First-principles data

Ba2PdGa10 (I4/mmm) by r2SCAN meta-GGA -> elastic constant (C11) 104 GPa, elastic constant (C12) 31.9 GPa, elastic constant (C13) 44.0 GPa, elastic constant (C33) 111 GPa, elastic constant (C44) 27.1 GPa, elastic constant (C66) 31.9 GPa
YRhPdSi₂ (I-4m2) by r2SCAN meta-GGA -> plasma frequency 4.02 eV, rms Fermi velocity 4.29 ×10⁵ m/s, resistivity times mean free path 15.8 ×10⁻¹⁶ Ω m², lowest plasma frequency 3.22 eV, highest plasma frequency 5.26 eV, resistivity times mean free path along best axis 10.6 ×10⁻¹⁶ Ω m²
SrGa2Si2O8 (P21/c), O vacancy, site 4e at 0.01 0.07 0.31, in the growth that favours it most by r2SCAN with HSE06 band edges (remark: further charges may be stable) -> formation energy with Fermi level at valence band top (charge +2) -3.96 eV, formation energy with Fermi level at valence band top (charge +1) -0.47 eV, formation energy with Fermi level at valence band top (charge 0) 1.41 eV
PtAgZn₄ (C2/m) by r2SCAN meta-GGA -> mean Bader basin volume (Pt) 19.6 Å³, mean Bader basin volume (Ag) 17.6 Å³, mean Bader basin volume (Zn) 12.5 Å³
TiRu₇O₁₆ (Immm), at 600 K by r2SCAN meta-GGA -> lattice thermal conductivity (a) 6.4 W/(m K), lattice thermal conductivity (b) 6.5 W/(m K), lattice thermal conductivity (c) 8.0 W/(m K)
ordered AgIn₀.₅Al₀.₅Se₂ (I-4) by r2SCAN+rVV10 -> elastic constant (C11) 72.4 GPa, elastic constant (C12) 52.0 GPa, elastic constant (C13) 50.6 GPa, elastic constant (C33) 63.4 GPa, elastic constant (C44) 16.1 GPa, elastic constant (C66) 22.0 GPa
Hf₂FeNi (P4/mmm) by r2SCAN+SOC -> orbital moments (spins along c, Fe) 0.021 μB, orbital moments (spins along a, Fe) 0.023 μB, orbital moments (spins along a, Ni) 0.027 μB
Y₇Pd₂Se₂ (Imm2) by r2SCAN meta-GGA -> net magnetic moment 0.15 μB per atom